DFT results

crystal & space group & functional & result \\
\hline
Ag2UF6 & P-62m & GAM & volume of the unit cell (Z = 1) 134.4 Å³ \\
rock-salt PbTe & Fm$\bar{3}$m, #225 & PBEsol & volume of the unit cell (8 atoms) 267.5 Å³ \\
tetragonal Ga$_{3}$MgBa & I$\bar{4}$m2, #119 & r²SCAN & volume of the unit cell 236.7 Å³; number of atoms in the cell 10; volume per atom 23.67 Å³ \\
Hf2V3Cr & R-3m & r²SCAN & volume of the unit cell (hexagonal axes) 295.7 Å³; number of atoms in the cell 18 \\
tetragonal Pt$_{5}$Co$_{4}$ & I4/mmm, #139 & r²SCAN & volume of the unit cell 245.0 Å³; number of atoms in the cell 18 \\
rhombohedral Ga$_{2}$CuLi$_{4}$ & R$\bar{3}$m, #166 & r²SCAN & volume of the unit cell (hexagonal axes) 297.4 Å³; number of formula units Z 3 \\
Y3AlSe2 & Immm & PBEsol & volume of the unit cell 288.7 Å³; number of atoms in the cell 12; volume per atom 24.06 Å³ \\
monoclinic TlLiNaRbF$_{6}$ & C2/c, #15 & r²SCAN & volume of the unit cell (Z = 4) 606.4 Å³ \\
SrIr2GaGe & P4/nmm & r²SCAN & volume of the unit cell 187.5 Å³; number of formula units Z 2 \\
rock-salt ZrC & Fm-3m & PBE & volume of the unit cell (Z = 4) 104.4 Å³ \\
monoclinic Hf$_{2}$S$_{2}$SeTe & Pm, #6 & PBE+D3(BJ) & volume of the unit cell (12 atoms) 289.0 Å³ \\
WC-type TaC & - & PBE & volume of the unit cell (2 atoms) 22.93 Å³; volume per atom 11.46 Å³ \\
cubic Mo$_{5}$Ta$_{3}$ & Im$\bar{3}$m, #229 & HSE12+SOC & volume of the unit cell (Z = 2) 259.0 Å³ \\
monoclinic Ba$_{2}$AsP$_{5}$ & Cm, #8 & r2SCAN+rVV10 & volume of the unit cell 396.0 Å³; number of formula units Z 2 \\
tetragonal Cu$_{2}$LaGe$_{2}$ & I4/mmm, #139 & PBEsol & volume of the unit cell (10 atoms) 176.8 Å³ \\
trigonal V$_{2}$TaZrSe$_{6}$ & P$\bar{3}$c1, #165 & r2SCAN+rVV10 & volume of the unit cell 831.2 Å³; number of formula units Z 4; volume per atom 20.78 Å³ \\
MgSb4Te7 & P-3m1 & optB86b-vdW & volume of the unit cell 379.9 Å³; number of formula units Z 1 \\
hexagonal PuGdH$_{2}$I$_{4}$ & P$\bar{6}$m2, #187 & r2SCAN+rVV10 & volume of the unit cell 219.0 Å³; number of formula units Z 1 \\
rhombohedral Bi$_{4}$SSe$_{3}$Te$_{2}$ & R3m, #160 & r2SCAN+D3(BJ) & volume of the unit cell (hexagonal axes) 908.9 Å³; number of formula units Z 3 \\
hcp Zr & - & MACE-MPA-0 (machine-learned potential) & volume of the unit cell 46.93 Å³; number of atoms in the cell 2 \\
tetragonal SnFe$_{2}$BaO$_{6}$ & P4/mmm, #123 & rigid-ion Morse (force field) & volume of the unit cell (Z = 1) 117.6 Å³ \\
InGaNAs & I212121 & r²SCAN & volume of the unit cell (Z = 4) 299.3 Å³ \\
BaCdSe2 & Pnma & r2SCAN+rVV10 & volume of the unit cell (Z = 4) 473.9 Å³ \\
La2O2Te & I4/mmm & B3LYP & volume of the unit cell 233.0 Å³; number of atoms in the cell 10; volume per atom 23.30 Å³ \\
CsLiMoS4 & F-43m & PBEsol & volume of the unit cell (Z = 4) 1106 Å³ \\
orthorhombic OsGdEr$_{2}$Ge$_{3}$ & Cmcm, #63 & PBE+U & volume of the unit cell 584.4 Å³; number of atoms in the cell 28 \\
InVTe4 & P2/m & PBE+D3(BJ) & volume of the unit cell 162.7 Å³; number of atoms in the cell 6; volume per atom 27.11 Å³ \\
trigonal SnFe$_{5}$ & P$\bar{3}$m1, #164 & HSE06 & volume of the unit cell (6 atoms) 82.72 Å³; volume per atom 13.79 Å³ \\
tetragonal ZnLiRbO$_{2}$ & I$\bar{4}$m2, #119 & r²SCAN & volume of the unit cell 140.5 Å³; number of formula units Z 2 \\
tetragonal PtSrH$_{4}$ & P4/mmm, #123 & r²SCAN & volume of the unit cell (6 atoms) 77.46 Å³ \\
orthorhombic AlGaNAs & Pmn2$_{1}$, #31 & PBEsol & volume of the unit cell (8 atoms) 123.8 Å³; volume per atom 15.48 Å³ \\
triclinic NbCu$_{5}$O$_{4}$ & P$\bar{1}$, #2 & r²SCAN & volume of the unit cell (Z = 2) 254.8 Å³; volume per atom 12.74 Å³ \\